First-principles data

Ba2Ti5O7N2 [Fmm2] / r²SCAN / unit cell volume (Z = 8) 1555 Å³
BaCa2MgSi2O8 [P-3] / r²SCAN / cell volume V 173.3 Å³ / number of formula units Z 1
magnesium cadmium zinc selenide (Mg₂CdZnSe₄) [Pm] / PBE / conventional cell volume 214.0 Å³ / number of formula units Z 1 / volume per atom 26.75 Å³
ZnSi₂N₂ [Pbca] / r2SCANh / conventional cell volume 310.2 Å³ / number of formula units Z 4 / volume per atom 15.51 Å³
intermetallic YGa [Cmcm] / r2SCANh / conventional cell volume 191.4 Å³ / number of formula units Z 4 / volume per atom 23.92 Å³
osmium selenide (OsSe₄) [C2/m] / r²SCAN / unit-cell volume 220.3 Å³ / number of formula units Z 2
Sn₂SiGeO₈ [I4̄m2] / rigid-ion Morse (force field) / cell volume 269.2 Å³ / number of formula units Z 2
intermetallic VNi [P2₁/m] / CHGNet 0.3.0 (machine-learned potential) / unit-cell volume 47.54 Å³ / number of atoms in the cell 4 / volume per atom 11.88 Å³
intermetallic FeCu₂Al₄ [R3̄m] / r²SCAN / unit cell volume (hexagonal axes) 290.4 Å³ / number of atoms in the cell 21 / volume per atom 13.83 Å³
FrSbPo₂ [R3̄m] / r2SCAN+rVV10 / volume of the conventional unit cell (hexagonal axes, Z = 3) 509.5 Å³
hafnium zirconium oxide (Hf₃ZrO₈) [P4̄m2] / PET-OMat-S (machine-learned potential) / cell volume (12 atoms) 135.9 Å³
Cs2LaLuO4 [P-3m1] / r2SCAN+rVV10 / unit-cell volume (Z = 1) 153.4 Å³